Simulation summary

Formula  Symmetry  Case  Functional  Remark  Result
triclinic ZnCr$_{2}$VO$_{6}$  P1, no. 1  -  r²SCAN+U  -  magnetic moment per atom 0.70 μB per atom
Li4RuH6  R-3c  -  r2SCAN  -  average volume per atom 8.5 Å³/atom
rhombohedral Sm$_{2}$Te  R$\bar{3}$m, no. 166  -  HSE06  4f moments left out  magnetic moment per atom 0.07 μB per atom
tetragonal SrIr$_{2}$Al$_{2}$  I4/mmm, no. 139  -  r2SCAN  -  V$_{zz}$(Sr) 6.74 ×10²¹ V/m²; electric field gradient asymmetry η at the strontium nucleus 0.00; unsigned quadrupole coupling constant (QCC) of Sr 49.7 MHz; highest Sr NQR frequency 8.28 MHz; electric field gradient asymmetry η at the aluminum nucleus 0.00
orthorhombic Ca$_{2}$Cu$_{5}$Si$_{3}$  Ibam, no. 72  -  r2SCAN  -  ω$_{p}$ 3.78 eV; rms electron group velocity at E$_{F}$ 4.94 ×10⁵ m/s; λ × ρ$_{0}$ 18.2 ×10⁻¹⁶ Ω m²; lowest plasma frequency ω$_{p}$ 3.29 eV; plasma frequency along the direction where it is highest 4.31 eV; resistivity scaling figure of merit ρλ for the best axis 14.0 ×10⁻¹⁶ Ω m²
rhombohedral Sr$_{2}$NiPd$_{3}$  R$\bar{3}$m, no. 166  double counting: fixed, bands: r2scan, kelvin: 600  r²SCAN+DMFT at 600 K with a fixed double counting, paramagnetic  -  PM-state E$_{gap}$ (DMFT) 0.0 eV; DMFT mass enhancement 1.19; DMFT Sommerfeld coefficient C$_{el}$/T per formula unit 6.7 mJ/(mol K²); maximum persistent local magnetic moment along one axis in the paramagnetic state (DMFT) 0.10 μ_B; largest instantaneous local magnetic moment along one axis from DMFT 0.89 μ_B
Cd3ZnO4  Pmn21  interstitial Zn, in the growth that favours it most  r²SCAN with HSE06 band edges  further charges may be stable  defect formation energy at the valence band maximum (q = +2) -2.10 eV; defect formation energy at the valence band maximum (q = +1) -0.85 eV
hexagonal Ba$_{3}$Ir(CN)$_{3}$(0001) surface  P6$_{3}$/m, no. 176  Ba3Ir(CN)3-terminated, with Ba3Ir(CN)3 beneath  r2SCAN  -  surface formation energy 0.60 J m-2
monoclinic Th(TeO$_{3}$)$_{2}$  P2$_{1}$/c, no. 14  -  r²SCAN+rVV10  -  average volume per atom 15.8 Å³/atom
triclinic NbVF$_{6}$(101) surface  P$\bar{1}$, no. 2  terminated by a half layer of F, with F beneath, from the bulk band edges  HSE06  -  CBM depth below vacuum 3.81 eV
tetragonal MoCr$_{2}$PtN  P4/mmm, no. 123  -  r2SCAN  -  density of electronic states at ε$_{F}$ 0.60 per eV per atom
trigonal Ba$_{6}$N$_{3}$Br$_{2}$Cl  P$\bar{3}$m1, no. 164  -  r²SCAN+rVV10  -  average volume per atom 28.3 Å³/atom
triclinic Sr$_{2}$P$_{4}$O$_{12}$·6H$_{2}$O  P$\bar{1}$, no. 2  conduction electrons  r²SCAN with spin–orbit coupling  -  maximum PF/τ at 300 K 3.0 ×10¹⁰ W/(m K² s); maximum PF/τ at 600 K 8.3 ×10¹⁰ W/(m K² s); maximum PF/τ at 900 K 15 ×10¹⁰ W/(m K² s)
Im$\bar{3}$m Ta(100)/Fm$\bar{3}$m PbS(100) interface  -  -  r²SCAN+rVV10  -  shortest film–substrate distance 2.43 Å; interfacial dipole shift -0.22 eV
orthorhombic CrNiRhPt  Pmmm, no. 47  -  r2SCAN  -  shear modulus 116 GPa; elastic modulus 295 GPa; Poisson's ratio ν 0.27; ρ 12.8 g/cm3; bulk modulus of elasticity 212 GPa; A$_{U}$ 0.38
monoclinic CrAmOS$_{2}$  C2/m, no. 12  -  HSE06  -  calculated bandgap energy 1.25 eV